Computed values

Within PET-OMAD-S+D3(BJ) (machine-learned potential), Mg4Ga2BiSbN8 in #6 is found to have a unit cell volume of 207.6 Å³ and a number of formula units Z of 1.
BaZnGe2O6 in #148 was studied in WC, where its unit cell volume (hexagonal axes, Z = 3) equals 430.6 Å³.
Co4Al4SiGe in #12 was studied in HSE12, where its unit cell volume equals 253.0 Å³, its number of formula units Z equals 2 and its volume per atom equals 12.65 Å³.
Within r2SCAN, FeSb2O6 in #136 is found to have a cell volume V (Z = 2) of 206.6 Å³.
A15 V3Si in #223 was studied in PBEsol, where its unit cell volume (8 atoms) equals 101.4 Å³.
Within HSE06, InAl2GaBAs5 in #8 is found to have a unit cell volume of 435.4 Å³, a number of formula units Z of 2 and a volume per atom of 21.77 Å³.
Within PBEsol, VW2NbC4 in Cmmm is found to have a cell volume (16 atoms) of 161.0 Å³.
Within LDA, Ru5InAl4 in #123 is found to have a volume of the conventional unit cell of 135.6 Å³ and a number of formula units Z of 1.